First-principles data

* CuAl2-type Zr2Fe, double counting: fixed, bands: r2scan, kelvin: 600: r²SCAN+DMFT at 600 K with a fixed double counting (remark: with mostly assumed scattering) electronic thermal conductivity κ_e in the paramagnetic state at 600 K from DMFT 28.2 W/m·K